Simulation summary

- K2PbHgBr6 in R3: r²SCAN+rVV10 EFG tensor eigenvalue Vzz for Pb 3.04 ×10²¹ V/m², ηQ(Pb) 0.00
- Pm-3m Ti3AlN(100) on Fm-3m ZrN(100): r²SCAN+rVV10 interfacial work of separation 2.35 J/m², closest atomic contact across the interface 2.08 angstrom, Φ(Ti3AlN) − Φ(ZrN) 1.62 eV
- ScHf2NiIr2Al3 in Amm2: r²SCAN unscreened intraband plasma energy 3.81 eV, lowest principal unscreened plasma frequency 2.38 eV, first (lowest) plasmon energy 17.31 eV, solar absorptance of an opaque sample 43 %, light transmittance τv of a 10 nm layer 23 %, energy width ΔE of the hyperbolic window 0.00 eV
- CaPtInSn in C2/m: r²SCAN 5s-projected electron count per Sn site in the occupied bands 1.5, occupied Sn 5s band centre relative to EF -7.72 eV, 5p-projected electron count per Sn site in the occupied bands 3.0, occupied Sn 5p band centre relative to EF -3.29 eV